DFT results

r2SCAN + SOC predicts that PdGeSeS2 (C2/m) has a band gap E$_g$ including spin-orbit coupling (r2SCAN) of 1.25 eV. r2SCAN predicts that InAs$_3$O$_9$ (Cc, no. 9) has an In-site V$_{zz}$ of 2.92 ×10²¹ V/m², an EFG asymmetry parameter η at the In site of 0.60, an absolute value of the nuclear quadrupole coupling constant of indium of 54.4 MHz and a frequency of the uppermost In NQR line of 8.80 MHz. r2SCAN+U predicts that Be$_2$CoCl$_6$ (C2/c, no. 15) has a Be-site V$_{zz}$ of 0.072 ×10²¹ V/m², an EFG asymmetry parameter η at the Be site of 0.83, an absolute value of the nuclear quadrupole coupling constant of beryllium of 0.092 MHz, a frequency of the uppermost Be NQR line of 0.051 MHz, a Co-site V$_{zz}$ of 1.01 ×10²¹ V/m² and an EFG asymmetry parameter η at the Co site of 0.52. r2SCAN+U, at the ground state's structure gives YOI (yttrium oxyiodide) (P4/nmm, no. 129) an estimated E$_C$ − E_5d(Ce³⁺) of 0.68 eV. r2SCAN + SOC gives conduction-band electrons in Rb$_2$PbO$_3$ (Cmc2$_1$, no. 36) a Seebeck coefficient S at T = 300 K and doping concentration 1e+18 cm⁻³ of -404 μV K⁻¹, a Seebeck coefficient S at T = 300 K and doping concentration 1e+19 cm⁻³ of -214 μV K⁻¹ and a Seebeck coefficient S at T = 300 K and doping concentration 1e+20 cm⁻³ of -70 μV K⁻¹. r2SCAN predicts that GaLu on amorphous ZrO2 (remark: a learned potential made the glass; this method failed a lab check: effective work function on HfO₂) has an effective work function of 3.579 eV. r2SCAN+U gives FeScO$_3$ (P6$_3$/mmc, no. 194) a Fe-site V$_{zz}$ of -3.36 ×10²¹ V/m², an EFG asymmetry parameter η at the Fe site of 0.50, a Sc-site V$_{zz}$ of 4.91 ×10²¹ V/m², an EFG asymmetry parameter η at the Sc site of 0.00, an absolute value of the nuclear quadrupole coupling constant of scandium of 26.1 MHz and a frequency of the uppermost Sc NQR line of 5.60 MHz. HSE06 predicts that Er2Ti2O7 (Fd-3m) (remark: 4f levels left out) has a computed band gap E$_g$ of 4.53 eV. r2SCAN predicts that HgCrIO$_6$ (P312, no. 149) has an E(VB) − E(VB−1) in the spin channel of the valence-band maximum of 0.13 eV. OFR2 predicts that CuZnBi (Cmcm, no. 63) has a DOS near E$_F$ (about ±0.2 eV) of 0.271 states/eV per atom. r2SCAN+rVV10 predicts that RbTl2InBr6 (R-3) has an electron effective mass in the ab plane of 6.3 m0 and a m$_e$* along c of 2.1 m0. r2SCAN+rVV10 gives ZnF$_2$·2H$_2$O (C2/m, no. 12) an absolute value of the nuclear quadrupole coupling constant of oxygen of 9.59 MHz, a frequency of the uppermost O NQR line of 2.74 MHz, a H-site V$_{zz}$ of 3.44 ×10²¹ V/m², an EFG asymmetry parameter η at the H site of 0.15, an absolute value of the nuclear quadrupole coupling constant of hydrogen of 0.238 MHz and a frequency of the uppermost H NQR line of 0.187 MHz.